1. HfO2–Y2O3–ZrO2–MgO glass (65.2 mol% HfO2, 8.7 mol% Y2O3, 17.4 mol% ZrO2, 8.7 mol% MgO): r2SCAN+rVV10 (remark: a learned potential made the glass) minimum thermal conductivity κ_min at 300 K from the Cahill model 0.94 W m-1 K-1, Cahill-Pohl minimum thermal conductivity at high temperature 1.0 W m-1 K-1, longitudinal sound velocity 4.91 km/s, transverse sound velocity v_t 2.58 km/s
2. monoclinic wolframite ScNbO4, point defect V_O, site 4g at 0.28 0.39 0.06: DD-RSH-CAM (remark: further charges may be stable) (2+/+) level relative to the valence band maximum 4.29 eV, (2+/+) level's depth below the conduction band minimum 2.02 eV, (+/0) level relative to the valence band maximum 4.62 eV, (+/0) level's depth below the conduction band minimum 1.68 eV
3. B1 CsF: GGA-PBE formation energy per atom -2.64 eV per atom [measured: formation enthalpy = -127 kcal/mol (rock salt)]
4. orthorhombic GeS2 in Fdd2, (111) surface, ending in S over S and 2 S, from the bulk band edges: r2SCAN+rVV10 surface EA 3.75 eV
5. Y2ScAlO6 in P21/c, electrons: r2SCAN + spin-orbit coupling S at carrier concentration 1e+18 cm⁻³ and T = 300 K -542 uV/K, S at carrier concentration 1e+19 cm⁻³ and T = 300 K -346 uV/K, S at carrier concentration 1e+20 cm⁻³ and T = 300 K -164 uV/K, S at carrier concentration 1e+21 cm⁻³ and T = 300 K -42 uV/K
6. CsPbPdCl6 in No. 5: r2SCAN+rVV10 conduction-band density-of-states effective mass 9.0 m₀, effective density of states at the conduction band edge at 300 K 6.8e+20 per cm³, energy separation to the next conduction band of the same spin 0.27 eV, opposite-spin CB edge relative to the overall CB minimum 0.03 eV, hole effective mass 23 m₀, hole density-of-states effective mass 11 m₀
7. γ-Mg2GeO4: r²SCAN dE_g/dP 43.2 meV/GPa, calculated ∂E_g/∂(ln V) -7.66 eV, calculated V(∂E_g^dir/∂V) -7.66 eV, modulus of hydrostatic compression 177 GPa [measured: bulk modulus = 179 GPa (spinel, single crystal, 298 K, adiabatic)]
8. CrNi14Si in P4/mmm: r²SCAN volume 10.6 Å³ per atom